Computed values

Within r2SCAN, K4P4O12·2H2O (No. 2) is found to have an electron effective mass along a direction 10° from the reciprocal axis c* of 0.58 m_0 and a conduction-band effective mass normal to that direction of 0.54 m_0. Zn2Pt2Ba3As4 (No. 164) was studied in r2SCAN+rVV10, where its 11 component of the elastic stiffness tensor in Voigt notation equals 131 GPa, its 12 component of the elastic stiffness tensor in Voigt notation equals 61.9 GPa, its 13 component of the elastic stiffness tensor in Voigt notation equals 37.6 GPa, its 33 component of the elastic stiffness tensor in Voigt notation equals 110 GPa, its 44 component of the elastic stiffness tensor in Voigt notation equals 28.5 GPa and its 14 component of the elastic stiffness tensor in Voigt notation equals -5.0 GPa. The Cu interstitial in In3PO4 (No. 173) (in the growth that favours it most) was studied in r2SCAN with HSE06 band edges, where its defect formation enthalpy with the Fermi energy at midgap equals 1.13 eV. La5Ti4O15 (P21/c) was studied in HSE06, where its max. abs. magnetic moment per Ti atom (within atomic spheres) equals 0.32 μB.